Simulation summary

| formula | symmetry | system | functional | remark | result | experimental value |
|---|---|---|---|---|---|---|
| La8In2Al | C2/m | - | r2SCAN meta-GGA | - | N_5d(E_F) of La in states/(eV·La atom) 1.00; N_4f(E_F) of La in states/(eV·La atom) 0.098; N_5s(E_F) of In in states/(eV·In atom) 0.023; N_5p(E_F) of In in states/(eV·In atom) 0.24; N_3p(E_F) of Al in states/(eV·Al atom) 0.29 | - |
| LaYSi3 | Cmcm | - | r2SCAN meta-GGA | - | real part of the dielectric function at 633 nm -3.3; ε_2 at 633 nm 17 | - |
| Sn6CaBa2 | P-3m1, no. 164 | - | r2SCAN meta-GGA | - | unscreened free-carrier plasma energy ħω_p 3.91 eV; smallest principal value of unscreened ħω_p 2.02 eV; lowest plasmon energy ħω_pl 11.05 eV; solar absorptance α_s (opaque) 41 %; T_vis of a 10 nm film 23 %; hyperbolic spectral bandwidth Δ(ħω) 0.19 eV | - |
| TaTi2Mg | Cmmm, no. 65 | - | DFT (PBEsol) | without LO-TO splitting | top zone-centre optical mode 252 cm-1 | - |
| tetragonal Y2BiO2(101) contact to hexagonal MgTe(10-10) | - | - | r2SCAN+rVV10 with HSE06 band edges | this method failed a lab check: a barrier's change between two metals on one substrate | Φ_Bn 1.93 eV; Φ_Bp 1.19 eV | - |
| Cu2TlCs2F7 | I4/mmm, no. 139 | - | r2SCAN meta-GGA | - | N(E_F) including spin-orbit coupling 0.14 per eV per atom | - |
| LaY2Ir2PtZn3 | Amm2 | - | r2SCAN meta-GGA | - | V_zz at the La nucleus 3.96 ×10²¹ V/m²; modulus of the lanthanum nuclear quadrupole coupling e²Qq/h 19.7 MHz; highest-frequency La NQR line 4.11 MHz; V_zz at the Y nucleus 3.19 ×10²¹ V/m²; EFG asymmetry parameter η at the Y site 1 | - |
| hafnium germanate (HfGeO4) | I41/amd, no. 141 | - | r2SCAN meta-GGA | - | high-frequency dielectric constant ε_∞ 4.00; vibrational part of the static dielectric constant 9.59; index of refraction 2.00; Δn 0.104; sub-bandgap reflectance 0.111; α_e 8.31 Å³ per formula unit | - |
| Heusler InAg2Gd | - | shear strain of +4.5% between the [110] and [001] directions | r2SCAN meta-GGA | - | net magnetic moment μ 1.81 μB/atom | - |
| ordered Zn2Ga0.5Al2.5Se6 (1 1 0) surface | P1, no. 1 | - | r2SCAN meta-GGA | - | surface energy γ 0.43 J/m2 | - |
| PdNiV | Imm2, no. 44 | - | r2SCAN meta-GGA | - | DOS at the Fermi level 0.64 per eV per atom | - |
| ZnFe7 | I4/mmm, no. 139 | - | r2SCAN meta-GGA | - | mean net atomic charge of Fe from Bader analysis 0.01 e; mean net atomic charge of Zn from Bader analysis -0.10 e | - |
| gamma-MoC | P-6m2 | - | HSE06 hybrid DFT | doubtful: it includes the strain energy of another functional's geometry | formation energy -0.18 eV atom⁻¹ | formation enthalpy = -8.4 kJ/mol, or -0.0435 eV/atom (simple hexagonal, 298 K) |
| Rb4HgBr7 | C2/m | - | r2SCAN+rVV10 | - | average Bader volume of Rb 29.3 Å^3; average Bader volume of Hg 26.2 Å^3; average Bader volume of Br 41.6 Å^3 | - |
| SnCa2SrO | P4/mmm, no. 123 | - | LC-ωPBE | - | mean atomic volume 23.9 Å^3/atom | - |
| Pb3Au | I-42m, no. 121 | - | r2SCAN meta-GGA | - | N_5d(E_F) of Au in states/(eV·Au atom) 0.083; N_6s(E_F) of Pb in states/(eV·Pb atom) 0.056; N_6p(E_F) of Pb in states/(eV·Pb atom) 0.47 | - |